* NaSrRhF₆ in P312: r²SCAN+SOC formation enthalpy -2.9 eV per atom
* TaW<sub>3</sub>Rh<sub>2</sub> in Cmmm: PET-OMat-S (machine-learned potential) formation enthalpy -0.1 eV per atom
* Au<sub>4</sub>Si in I-42m: r²SCAN+D3(BJ) formation enthalpy 0.0 eV per atom
* Fe<sub>2</sub>GeSi in P4/mmm: r²SCAN formation enthalpy 0.1 eV per atom
* Li<sub>3</sub>CuI<sub>4</sub> in Amm2: HSE formation enthalpy -1.2 eV per atom
* Ru<sub>2</sub>As<sub>3</sub>P in Pm: HSE (remark: doubtful: it includes the strain energy of another functional's geometry) formation enthalpy -0.7 eV per atom
* Nd<sub>3</sub>FeSn in Pm-3m: PET-OMat-S (machine-learned potential) formation enthalpy -0.2 eV per atom
* TiPb2O6 in P-31m: GGA-PBEsol formation enthalpy -1.5 eV per atom
* Sc8InS4 in I4/m: r²SCAN formation enthalpy -1.3 eV per atom
* Ti<sub>3</sub>PtO in Cmcm: r²SCAN formation enthalpy -1.6 eV per atom
* Li<sub>4</sub>CdGe<sub>2</sub>TeS<sub>6</sub> in Cc: r²SCAN+rVV10 formation enthalpy -1.0 eV per atom
* BiTaSe<sub>4</sub> in C2/m: HSE06+D3(BJ) (remark: doubtful: it includes the strain energy of another functional's geometry) formation enthalpy -0.5 eV per atom
* Ti<sub>2</sub>Pt in I4/mmm: DFT-LDA formation enthalpy -0.7 eV per atom
* ZnAu<sub>5</sub>P in P4/mmm: PET-OMat-S (machine-learned potential) formation enthalpy 0.0 eV per atom
* CsTiI3 in P63/mmc: DFT-LDA (remark: doubtful: it includes the strain energy of another functional's geometry) formation enthalpy -1.5 eV per atom
* RbZr<sub>4</sub>Cl<sub>5</sub> in P2/c: r²SCAN+rVV10 formation enthalpy -1.7 eV per atom
* Sc4SbS3 in P63/mmc: r²SCAN formation enthalpy -1.8 eV per atom
* KCuVBr<sub>5</sub> in C2/c: r²SCAN+U+rVV10 formation enthalpy -1.1 eV per atom
* Ba<sub>15</sub>PbCu<sub>32</sub>O<sub>32</sub> in I-4m2: HSE formation enthalpy -1.4 eV per atom
* AuPdCuSn in I-4m2: GGA-PBEsol formation enthalpy -0.2 eV per atom
* Sr<sub>2</sub>Ag<sub>2</sub>Bi<sub>2</sub>Se<sub>3</sub>S<sub>3</sub> in Pm: revTPSS (remark: doubtful: it includes the strain energy of another functional's geometry) formation enthalpy -0.9 eV per atom
* AgSbO3 in Fd-3m: r²SCAN+D3 formation enthalpy -1.2 eV per atom
* Ba<sub>2</sub>CPNI<sub>2</sub> in Cm: GGA-PBEsol formation enthalpy -1.2 eV per atom
* PbSi<sub>6</sub>C<sub>3</sub> in R3m: HSE (remark: doubtful: it includes the strain energy of another functional's geometry) formation enthalpy 0.2 eV per atom